Calculated properties

## H4AlInCl10 (P1)
rev-vdW-DF2 results
ΔE_mix vs. P1 H2AlCl5 and P1 H2InCl5: -0.297 meV/atom